| Crystal | Space group | Method | Result |
|---|---|---|---|
| Al2CuIr | P4/mmm | DFT-PBEsol | electronic density of states near the Fermi level (within about 0.2 eV) 0.266 states/eV per atom; mean Fermi velocity ⟨vF⟩ 7.206 10⁵ m/s; modulus of rigidity (Hill average) 82.38 GPa; VRH-averaged elastic modulus E 214.6 GPa; C11 266.9 GPa; C12 134.4 GPa |
| MgZr2N3Br | P4/mmm | DFT-PBEsol | electronic density of states near the Fermi level (within about 0.2 eV) 0.181 states/eV per atom; modulus of rigidity (Hill average) 68.39 GPa; VRH-averaged elastic modulus E 177.6 GPa; C11 346.8 GPa; C12 104.8 GPa; C13 45.88 GPa |